First-principles data

formula	symmetry	functional	effective mass of electrons [m₀]
AgCd2AlSe4	I-42m, no. 121	r²SCAN+rVV10, without spin-orbit coupling, over all directions	0.14
Ca6Co5O15	C2, no. 5	r²SCAN+U	32.00